Calculated properties

Crystal & Space group & System & Method & Remark & Result & experiment \\
\hline
Pd3AuSn6 & No. 166 & - & r2SCAN & - & interband contribution to ε2 at 3 eV 10; interband contribution to ε2 at 5 eV 6.1 & - \\
W8SiGe3 & No. 89 & - & MACE-MPA-0 (machine-learned potential) & without LO-TO splitting & ω_max(Γ) 287 cm⁻¹ & - \\
NbWO5 & No. 15 & - & r2SCAN+U & - & calculated density 6.91 g/cm³; ΔE vs. competing phases 32 meV/atom & - \\
SnTaSe2 & No. 194 & - & r2SCAN & metallic, and in good metals electrons carry most of the heat & Pugh's ratio B/G 2.36; longitudinal wave speed cL 3.61 km/s; shear sound velocity 1.88 km/s; Debye velocity 2.10 km/s; characteristic Debye temperature Θ 218 K; κph,min 0.50 W/(m·K) & - \\
GdCoAl5 & No. 63 & - & r2SCAN+rVV10 & - & ΔHf -0.20 eV per atom & - \\
CuCdAlS3 & No. 8 & (001) biaxial strain, ε = +1% & HSE06 & - & lowest optical phonon frequency at Γ (imaginary shown as negative) 63.09 cm⁻¹ & - \\
Sr6Mn5O15 & R32 & at 300 K & r2SCAN+U & - & median mean free path of heat-carrying phonons 10 nm; median speed of heat-carrying phonons 2.8 km/s; median heat-carrier lifetime 3.4 ps & - \\
ZrTaSnS6 & No. 8 & (001) biaxial strain, ε = -1% & HSE06+D3(BJ) & - & theoretical energy gap 0.00 eV & - \\
PtSi2 & Fm-3m & - & HSE06 & - & D(E) averaged from about 0.4 eV below to about 0.4 eV above EF 0.224 states/eV per atom; max. Γ phonon freq. (computed cell) 424.1 cm⁻¹ & - \\
GaAlSb2 & P21/m & - & r2SCAN & - & hole effective mass mh* harmonically averaged over directions 0.198 m0; Hill-averaged shear modulus GH 30.66 GPa; Young's modulus (Voigt–Reuss–Hill average) 76.87 GPa; Voigt-Reuss-Hill Poisson ratio ν_VRH 0.254; empirically predicted hardness HV 4.629 GPa & Al0.5Ga0.5Sb (alloy, F-43m): Knoop hardness 335 kgf/mm² (polycrystal) \\
YScPdCu & Amm2 & - & r2SCAN & - & interband contribution to ε2 at 3 eV 8.2; interband contribution to ε2 at 5 eV 6.9 & - \\
Pd4Pt3Ag & No. 12 & - & r2SCAN & - & average atomic basin volume of palladium from Bader analysis 14.5 Å^3; average atomic basin volume of platinum from Bader analysis 16.7 Å^3; average atomic basin volume of silver from Bader analysis 14.4 Å^3 & - \\
CaMgLa2Ga8 & P-4m2 & 1 + 1 superlattice & HSE06 & - & cell volume per atom 21.2 Å^3/atom & - \\
RbPd2Se3 & R-3m & - & r2SCAN+rVV10 & - & conduction-band effective mass parallel to the ab plane 0.28 m0; effective mass of electrons along the crystallographic c axis 0.62 m0 & - \\
Ba2MgBr6 & No. 14 & - & r2SCAN+rVV10 & - & VB1–VB2 splitting 0.03 eV & - \\
rhombohedral caesium germanium chloride & - & - & rev-vdW-DF2 & - & ΔHf -1.53 eV per atom & - \\